First-principles data

r2SCAN+U gives tetragonal Sr2FeTiO6 (P4/mmm, tetragonal) a bulk modulus B_0 of 176 GPa.
r²SCAN gives orthorhombic Pt2InGe (Pmmn, orthorhombic) a bulk modulus B_0 of 148 GPa.